Simulation summary

[r²SCAN] ordered Sc2Hf0.5Ti0.5In3 in I4/mmm, +2.25% biaxial strain in the (001) plane: lowest optical phonon at the zone centre (negative if imaginary) = 66.08 cm⁻¹
[r²SCAN] CsMgBeF5 in P1: lowest optical phonon at the zone centre (negative if imaginary) = 35.57 cm⁻¹
[PET-OMAD-S (machine-learned potential)] BeHg5Se4Te2 in P3m1: lowest optical phonon at the zone centre (negative if imaginary) = 13.49 cm⁻¹
[SevenNet-l3i5 (machine-learned potential)] MgHg3S2Te2 in Pm, +0.8% biaxial strain in the (001) plane: lowest optical phonon at the zone centre (negative if imaginary) = 11.66 cm⁻¹